The (210) face of NiGeO3 (Pbca, #61) was studied in r2SCAN+U, where its VBM depth below vacuum equals 7.02 eV. A nanosheet of Bi2Sb4Se3Te6 (Cm, #8) (2-layer stack) was studied in HSE06+D3(BJ) (remark: doubtful), where its VBM depth below vacuum equals 5.26 eV. The (110) face of BaTe3O8 (P4_2/m, #84) was studied in r2SCAN+rVV10, where its VBM depth below vacuum equals 4.75 eV. Within DFT (r2SCAN), the (100) surface of In4GaN5 (Imm2) (3.4 Å film) is found to have a VBM depth below vacuum of 5.44 eV.